* Fe31O48 (No. 146): r2SCAN+U largest atomic magnetic moment 3.93 μ_B, saturation magnetization 0.03 T, energy of the lowest non-ferromagnetic order relative to the ferromagnetic state -239 meV per magnetic atom
* Fr3Fe2Cl9 (No. 194), 300 K: r2SCAN+U+rVV10 third-order anharmonic force in classically sampled thermal configurations as a percent of the harmonic force 24, four-phonon share of heat-carrying phonon scattering in per cent 13, percentage of κ_lat carried by phonon coherences 16
* Sr3SiO (No. 74), electrons: HSE06+SOC absolute Seebeck coefficient S(T = 900 K) at doping level N = 1e+18 cm⁻³ -192 uV/K, absolute Seebeck coefficient S(T = 900 K) at doping level N = 1e+19 cm⁻³ -326 uV/K, absolute Seebeck coefficient S(T = 900 K) at doping level N = 1e+20 cm⁻³ -160 uV/K
* Mo2O5 (No. 59): r2SCAN+U+rVV10 nearest-neighbour bond length d(Mo–O) 1.70 Å
* half-Heusler ZrCoSb (F-43m): LDA heat of formation -0.86 eV atom⁻¹
* R32 Ga7Te10(01-12) on P4mm BaTiO3(110): r2SCAN+rVV10 with HSE06 band edges valence band offset ΔEv (positive if lower in BaTiO3) 2.23 eV, conduction band offset ΔEc (positive if lower in BaTiO3) 0.434 eV
* SrTa4O11 (P6322): r2SCAN+SOC valence-band spin-splitting energy 8 meV, valence-band spin-splitting coefficient α 0.13 eV Å, spin splitting of the conduction band 80 meV
* Na3AgO2 (No. 72): r²SCAN static εr 6.9